Task: estimate the HSE result for P on S's site in I-Cu2WS4 [I-42m].
Answer: (-/0) thermodynamic transition level above the valence band edge 1.13 eV and (-/0) thermodynamic transition level below the conduction band edge 1.20 eV

Task: estimate the r2SCAN with HSE06 band edges result for Al on C's site in 2H-SiC [P63mc].
Answer: (2+/3+) thermodynamic transition level above the valence band edge 0.52 eV, (2+/3+) thermodynamic transition level below the conduction band edge 2.65 eV, (+/2+) thermodynamic transition level above the valence band edge 0.89 eV and (+/2+) thermodynamic transition level below the conduction band edge 2.27 eV

Q: What does DD-RSH-CAM give for Br replacing S (BrS) in Al$_4$(P$_2$S$_6$)$_3$ [C2] (4c site (0.08, 0.02, 0.76))?
A: The (0/+) thermodynamic transition level above the valence band edge is 2.25 eV, the (0/+) thermodynamic transition level below the conduction band edge is 1.45 eV, the (-/0) thermodynamic transition level above the valence band edge is 2.27 eV and the (-/0) thermodynamic transition level below the conduction band edge is 1.44 eV.

Q: What does r²SCAN give for the F–vacancy complex (FO–VHf) in baddeleyite-type hafnium oxide (remark: the host may rearrange around F_O–v_Hf(-1))?
A: The (3-/-) thermodynamic transition level above the valence band edge is 0.97 eV.

Q: What does r2SCAN with HSE06 band edges give for a Ba-on-Ag antisite defect (BaAg) in BaAg$_2$O$_2$ [I4$_1$/amd]?
A: The (-/+) thermodynamic transition level above the valence band edge is 2.81 eV.

Q: What does HSE give for Fe replacing Zr (FeZr) in Zr$_2$N$_2$Se [P6$_3$/mmc] (remark: further charges may be stable)?
A: The (2-/-) thermodynamic transition level above the valence band edge is 1.15 eV and the (2-/-) thermodynamic transition level below the conduction band edge is 0.00 eV.

Q: What does r2SCAN with HSE06 band edges give for C on P's site in In3GaP4 [P-43m]?
A: The (-/0) thermodynamic transition level above the valence band edge is 0.05 eV and the (-/0) thermodynamic transition level below the conduction band edge is 1.52 eV.

Q: What does r2SCAN with HSE06 band edges give for Cl on O's site in NiAs-type BaO [P63/mmc] (remark: further charges may be stable)?
A: The (0/+) thermodynamic transition level above the valence band edge is 3.79 eV and the (0/+) thermodynamic transition level below the conduction band edge is 0.02 eV.

Q: What does HSE give for a vacancy on the Sb sublattice (VSb) in Ca$_5$Al$_2$Sb$_6$ [Pbam] (4h site at (0.02, 0.4, 0.5))?
A: The (0/+) thermodynamic transition level above the valence band edge is 0.44 eV, the (0/+) thermodynamic transition level below the conduction band edge is 0.19 eV, the (-/0) thermodynamic transition level above the valence band edge is 0.55 eV and the (-/0) thermodynamic transition level below the conduction band edge is 0.08 eV.

Task: estimate the HSE result for Sb replacing Sn (SbSn) in Zn$_2$Sn$_2$As$_3$N [C2].
Answer: (0/+) thermodynamic transition level above the valence band edge 0.28 eV and (0/+) thermodynamic transition level below the conduction band edge 0.00 eV

Task: estimate the HSE result for F replacing O (FO) in B-type yttrium oxide (Wyckoff position 4i (0.03, 0, 0.66)).
Answer: (0/+) thermodynamic transition level above the valence band edge 5.29 eV, (0/+) thermodynamic transition level below the conduction band edge 0.31 eV, (-/0) thermodynamic transition level above the valence band edge 5.42 eV and (-/0) thermodynamic transition level below the conduction band edge 0.19 eV

Q: What does HSE give for a vacancy on the Ba sublattice (VBa) in barium nitride hydride [R-3m] (remark: further charges may be stable)?
A: The (0/4+) thermodynamic transition level above the valence band edge is 0.71 eV, the (0/4+) thermodynamic transition level below the conduction band edge is 1.27 eV, the (2-/0) thermodynamic transition level above the valence band edge is 1.66 eV and the (2-/0) thermodynamic transition level below the conduction band edge is 0.32 eV.